With r2SCAN+D4, we obtain for As2Ra6Sb (C2/m) a mean atomic volume of 60.1 A^3/atom.
With DFT (r2SCAN), we obtain for Ga2HfPd2 (Pmmn) a number of electrons in occupied 4p states per Ga atom of 2.2 and an occupied Ga 4p band centre relative to E_F of -3.58 eV.
Calculations on a (110)-oriented GaNaTe2 surface (I-42d) with HSE06, as a correction to r2SCAN+rVV10 (remark: about 0.5 eV more on a face of like energy) yield a surface ionisation potential at the HSE06 level of 5.15 eV and a HSE06 electron affinity of the most stable surface of 2.75 eV.
With r2SCAN+rVV10, we obtain for amorphous Zr49Sc32Hf19 oxynitride with 9% N (remark: a learned potential made the glass) a mass per unit volume of 5.806 g/cm³, a modulus of elasticity in tension of 149.543 GPa, an average number of nearest neighbors per cation of 6.181, an average bond distance of 2.125 Å and a ΔE_form of -3.521 eV atom⁻¹.
Calculations on MnPd6Sb (P4/mmm) with DFT (r2SCAN) yield an electronic density of states N(E_F) with SO coupling of 0.50 per eV per atom.
With r2SCAN with HSE06 band edges, we obtain for the F_O defect in ErFMoO4 (P21/c) (4e (0.31, 0.22, 0.29)) (remark: further charges may be stable) a zero-phonon line for hole capture in charge state 0 of 3.87 eV, an E_rel (h⁺ capture at q = 0) of 1.42 eV, a mean phonon energy ħω for hole capture at q = 0 of 62 meV, a classical barrier ΔE_b for non-radiative hole capture in the 0 charge state of 1.05 eV, a PL peak position for radiative hole capture by the 0 charge state of 2.44 eV and a PL FWHM (300 K, hole capture, initial charge 0) of 0.77 eV.
With r2SCAN+rVV10 with HSE06 band edges, we obtain for the V_K defect in KRbS (Pnma) (remark: further charges may be stable) a zero-phonon line (ZPL) for electron capture at q = 0 of 2.45 eV, a relaxation energy for electron capture in charge state 0 of 0.54 eV, a mean phonon energy E_ph for capture of an electron by the 0 charge state of 18 meV, a Huang–Rhys factor S (lower bound, electron capture, q = 0) of 31.0, a classical nonradiative multiphonon (NMP) barrier for electron capture in charge state 0 of 1.67 eV and a vertical emission energy for radiative electron capture by the 0 state of 1.91 eV.
Calculations on the (100) surface of Ti4Fe (I4/m) (14.1 Å film) with DFT (PBEsol) yield a vacuum work function of 3.76 eV.
With DFT (r2SCAN), we obtain for Ru3Ta4W (I4/mmm) a principal EFG component V_zz at the Ta site of 0.42 ×10²¹ V/m², a (V_xx − V_yy)/V_zz at the Ta site of 0.31, a Ta NQCC (absolute value) of 32.0 MHz, a highest NQR transition frequency for Ta of 6.80 MHz, a principal EFG component V_zz at the W site of 2.69 ×10²¹ V/m² and a (V_xx − V_yy)/V_zz at the W site of 0.00.
Calculations on CoMo2Ti3 (P4/mmm) with DFT (r2SCAN) yield a bulk modulus B of 171 GPa.
Calculations on the Ca_Ni defect in nickel(II) oxide (R-3m) (sublattice concentration 1/14) with DFT (PBEsol) yield a ΔE_sub of -4.62 eV.
With OFR2, we obtain for TiIr2 (Pnma) a mean atomic volume of 14.4 A^3/atom.
Calculations on wurtzite zinc telluride with r2SCAN + SOC yield a 900 K thermoelectric power (TEP) without doping of -547 μV K⁻¹.
With DFT-LDA, we obtain for the Nb_Ru^0 defect in NbRu2Zr (P4/mmm) (32-atom simulation cell) a density of electronic states g(E) within roughly 0.4 eV on either side of the Fermi level of 0.826 states/eV per atom.
With r2SCAN+U, we obtain for Ga2V4O9 (C2/c) a maximum spin moment within an atomic sphere of 1.51 μB and a min E(other magnetic orders) − min E(altermagnetic orders) of -5.1 meV per magnetic atom.
Calculations on a nearest-neighbor Mg_Si–Na_i pair in low quartz (silicon dioxide) with hybrid DFT (HSE06) (remark: the host may rearrange around Mg_Si–Na_i(+2); the host may rearrange around Mg_Si(+1); a lower state of Mg_Si(+1) may be missing) yield a binding energy of the complex (isolated defects minus complex) for p-type limit, E_F = E_v of 0.43 eV.
Calculations on C13H16O4 (P21) with r2SCAN+rVV10 yield a number of electrons in occupied 2p states per C atom of 2.8, a normalized first moment of the occupied C 2p projected density of states about the VBM of -4.59 eV, a number of electrons in occupied 1s states per H atom of 0.7, a normalized first moment of the occupied H 1s projected density of states about the VBM of -4.83 eV, a number of electrons in occupied 2p states per O atom of 4.5 and a normalized first moment of the occupied O 2p projected density of states about the VBM of -3.73 eV.
Experiment gives Mg3Sb2 (P-3m1) a surface electron affinity of 3 eV. Calculations on a (10-11)-oriented magnesium antimonide surface (P-3m1) (Mg-terminated, with Sb beneath, from the bulk band edges) with r2SCAN+rVV10 yield a surface electron affinity χ of 3.18 eV.
With r2SCAN+rVV10 with HSE06 band edges, we obtain for the F_Te defect in AgTe2Y (P-421m) (remark: further charges may be stable) a (+/-) defect level above the top of the valence band of 1.20 eV and a (+/-) defect level below the bottom of the conduction band of 0.25 eV.
Calculations on Ba2Cu2F2SeTe (P4mm) with DFT (r2SCAN) (remark: has imaginary modes) yield a phonon ω_min (imaginary modes negative) of -32 1/cm, a phonon cutoff frequency of 341 1/cm and a highest long-wavelength LO phonon frequency ω_LO of 341 1/cm.
With DFT (r2SCAN), we obtain for Li2Na2O4Zr (C2/m) an electron effective mass m* of 0.69 m_0.
With GFN1-xTB (tight binding), we obtain for Ge7PbSn4 (P3m1) (remark: without LO-TO splitting) a highest optical phonon frequency at Γ of 242 1/cm.
Calculations on Ag2MgMn2O6 (R-3) with r2SCAN+U yield a formation energy per atom of -1.61 eV atom⁻¹.
With GFN1-xTB (tight binding), we obtain for Al2As6BGa3 (P3m1) a Voigt–Reuss–Hill shear modulus of 30.24 GPa, an aggregate Young's modulus Y (VRH) of 79.38 GPa, a C11 of 111.9 GPa, a C12 of 54.61 GPa, a C13 of 41.25 GPa and a C33 of 137.7 GPa.